We ran HSE06 hybrid DFT on Ti₃NbGa₂N₂ (#156) and found that its unit cell volume is 104.2 Å³ and its number of atoms in the cell is 8.
We ran r²SCAN+rVV10 on Bi₄GeTe₆S (#164) and found that its unit cell volume (12 atoms) is 386.4 Å³ and its volume per atom is 32.20 Å³.
When TaNb₃C₂P₂ (#156) is calculated with PET-OMat-S (machine-learned potential), the unit cell volume is 110.2 Å³ and the number of formula units Z is 1.
When InAsTe₃ (#160) is calculated with vdW-DF-cx, the unit cell volume (hexagonal axes) is 429.3 Å³ and the number of atoms in the cell is 15.